First-principles data

Task: estimate the DFT (PBEsol) result for NaInS2 (R3m).
Answer: cell volume (hexagonal axes) 252.7 Å³ and number of formula units Z 3

Q: What does DFT-LDA give for NaLiAl2Te4 (I-4)?
A: The cell volume (16 atoms) is 492.6 Å³.

Q: What does HSE06+D3(BJ) give for monoclinic Nb2CSe2 (C2/m)?
A: The cell volume (10 atoms) is 161.5 Å³.

Task: estimate the MACE-MPA-0 (machine-learned potential) result for monoclinic YSc2AlN4 (P2/m).
Answer: cell volume (8 atoms) 93.08 Å³

Task: estimate the r2SCAN meta-GGA result for WMo (Ama2).
Answer: cell volume 257.2 Å³ and number of formula units Z 8

Task: estimate the r2SCAN meta-GGA result for CaPd3P (P4/nmm).
Answer: cell volume 176.1 Å³ and number of formula units Z 2

Task: estimate the DFT-LDA result for orthorhombic GeS (Pnma).
Answer: cell volume 151.7 Å³, number of atoms in the cell 8 and volume per atom 18.96 Å³

Q: What does r²SCAN+D3(BJ) give for GaTe (R-3m)?
A: The cell volume (hexagonal axes) is 365.4 Å³ and the number of formula units Z is 6.

Q: What does PBE+D3(BJ) give for AlBP2 (P3m1)?
A: The cell volume (12 atoms) is 168.2 Å³ and the volume per atom is 14.01 Å³.

Task: estimate the SevenNet-0 (machine-learned potential) result for Cd4Te3Se (Pm-3m).
Answer: cell volume (8 atoms) 221.9 Å³ and volume per atom 27.74 Å³

Task: estimate the DFT (PBEsol) result for Sr2RuMnO6 (P4/mcc) (remark: doubtful).
Answer: cell volume (Z = 2) 227.0 Å³

Q: What does DFT-LDA give for tetragonal TiMo2N (P4/nmm)?
A: The cell volume (Z = 2) is 98.60 Å³.

Q: What does HSE06 hybrid DFT give for monoclinic BaB2C8 (C2/c)?
A: The cell volume (44 atoms) is 586.1 Å³.

Task: estimate the DFT (PBEsol) result for tetragonal Sr3PbS4 (P4/mmm).
Answer: cell volume 211.7 Å³, number of formula units Z 1 and volume per atom 26.47 Å³

Q: What does r2SCAN meta-GGA give for monoclinic KSbO2 (C2/c)?
A: The cell volume is 301.4 Å³ and the number of formula units Z is 4.

Task: estimate the r2SCAN meta-GGA result for ilmenite CdTiO3 (R-3).
Answer: cell volume (hexagonal axes, Z = 6) 357.5 Å³